When orthorhombic Sc3BO6 in No. 62 is calculated with r2SCAN, the magnetic moment is 0.00 μB/formula unit.
When triclinic Rb2Mn3Ge5O14 in No. 1 is calculated with r2SCAN (remark: another spin order may be lower), the magnetic moment is 4.99 μB/formula unit.
We ran r²SCAN+SOC on tetragonal Ba2UCuO6 in No. 139 (remark: other calculations of this phase find no net moment) and found that its magnetic moment is 1.00 μB/formula unit.
We ran OFR2 on orthorhombic CoPd2 in No. 71 and found that its magnetic moment is 2.67 μB/formula unit.
We ran RPBE on orthorhombic La4FeSb2S10 in No. 57 and found that its magnetic moment is 4.00 μB/formula unit.
We ran BEEF-vdW on orthorhombic CoCrO4 (cobalt(II) chromate) in No. 63 (remark: other calculations of this phase find no net moment) and found that its magnetic moment is 0.96 μB/formula unit.
When monoclinic CrP2O7 in No. 5 is calculated with r²SCAN+rVV10, the magnetic moment is 2.0 μB/formula unit.
We ran LDA on Ti2Hf2O7 in C2/m (remark: another spin order may be lower) and found that its magnetic moment is 2.00 μB/formula unit.